DFT-r2SCAN run on BaYMgNbO6 in P1 finished: powder SHG coefficient = 2.92 pm/V, maximum second-order NLO coefficient d for co-polarized fundamental and SH waves = 5.09 pm/V, Miller δ = 0.080 pm/V
rMS-RPBEl run on BaCo2Si in P63/mmc, -3.6% (0001) biaxial strain finished: DOS within ~0.2 eV of E_F = 0.892 states/eV per atom, spin polarization near the Fermi level = -36.62 %, largest local magnetic moment (spin contribution) = 1.192 Bohr magnetons
DFT-r2SCAN run on ZrFeCo in Imma finished: Co-site V_zz = -3.44 ×10²¹ V/m², η_Q(Co) = 0.15, absolute value of eQV_zz/h at the cobalt nucleus = 34.9 MHz, frequency of the uppermost Co NQR line = 7.47 MHz
DFT-r2SCAN run on Sc6NiRh5 in Immm finished: average partial charge on scandium by Bader partitioning = 1.56 e, average partial charge on nickel by Bader partitioning = -1.20 e, average partial charge on rhodium by Bader partitioning = -1.63 e
r2SCAN+U run on CoUO4 in Imma finished: per-atom electron population of the occupied O(2p) states = 4.6, DOS-weighted average of E − E_VBM over occupied O 2p states = -3.02 eV
r2SCAN+rVV10 run on Nb2NiSe6 in C2/m finished: per-atom electron population of the occupied Ni(3d) states = 8.7, occupied Ni 3d band center relative to the Fermi level = -1.90 eV, per-atom electron population of the occupied Nb(4d) states = 4.0, per-atom electron population of the occupied Se(4p) states = 4.3, occupied Se 4p band center relative to the Fermi level = -3.19 eV
DFT-r2SCAN run on PuSeF in P21/m finished: V/N = 24 A^3/atom
DFT-PBEsol run on InS in Pnnm, -1.5% biaxial strain in the (010) plane (remark: doubtful: it relaxed to a cell whose proportions differ from the given one's by over 8%) finished: energy difference ΔE with respect to the unstrained lattice = 1.993 meV atom⁻¹, average in-plane normal stress (+ tensile, − compressive) = -0.933 GPa